Computed values

We ran r2SCAN on Ag₂SiF₆ in C2/m, no. 12 and found that its strongest infrared line is 716 cm-1, its strongest infrared line's intensity is 590 km/mol, its total infrared intensity is 2401 km/mol and its highest polar longitudinal frequency is 794 cm-1.
We ran r2SCAN on Y₂Ag₂SeS₃ in Cm, no. 8 and found that its strongest infrared line is 201 cm-1, its strongest infrared line's intensity is 742 km/mol, its total infrared intensity is 3582 km/mol and its highest polar longitudinal frequency is 319 cm-1.